Simulation summary

glassy ZrO2–Nb2O5–HfO2 (61.2 mol% ZrO2, 25 mol% Nb2O5, 13.7 mol% HfO2) by r²SCAN with HSE06's shift (remark: a learned potential made the glass) -> theoretical Tauc gap 4.421 eV, refractive index at 633 nm 2.165
amorphous Si91Ca9 oxynitride with 55% N by r²SCAN with HSE06's shift (remark: a learned potential made the glass) -> theoretical Tauc gap 5.178 eV, refractive index at 633 nm 1.823